Formula & Space group & Functional & Anisotropy constant K [MJ/m³] & Magnetocrystalline anisotropy energy [meV per magnetic atom] \\
\hline
CrHfF6 & I4/mmm & r2SCAN with spin–orbit coupling & 0.71 & 0.62 \\